Computed values

crystal  space group  method  average interband ε₂ between 800 and 2500 nm
tetragonal Ca2 Ge3 Pt4 Ta1  P-4m2, No. 115  DFT-r2SCAN  25
Sc3Ru2Si3  Cmcm  DFT-r2SCAN  29
orthorhombic Au2 Pd5 Pt1  Pbam, No. 55  DFT-r2SCAN  41
B2 ScAg  Pm-3m  DFT-r2SCAN  15
rhombohedral Ba2 Ge1 Pt6 Sb1  R-3m, No. 166  DFT-r2SCAN  25
La2Ni4P3  I-4m2  DFT-r2SCAN  27
orthorhombic As1 Ba1 P1 Rh2  Cmcm, No. 63  DFT-r2SCAN  28
monoclinic Au11 Mg1 Sr1  C2/m, No. 12  DFT-r2SCAN  45
LaYMg2  P4/mmm  DFT-r2SCAN  32
orthorhombic Ca1 Ru4 Si2  Cmmm, No. 65  DFT-r2SCAN  31
rhombohedral Au1 Ge2 Rh1  R-3m, No. 166  DFT-r2SCAN  24
Sc3Pt3CuGe2  P-62m  DFT-r2SCAN  29
rhombohedral Pt3 Ru2  R-3m, No. 166  DFT-r2SCAN  89
orthorhombic Mg1 Sc1 Sn1 Zn1  Pmmm, No. 47  DFT-r2SCAN  21
FeB-type ZrGe  -  DFT-r2SCAN  41
rhombohedral B2 W1  R-3m, No. 166  DFT-r2SCAN  28